First-principles data

r²SCAN predicts that CaLaMnSbO6 in Pc has a unit cell volume of 256.0 Å³ and a number of formula units Z of 2.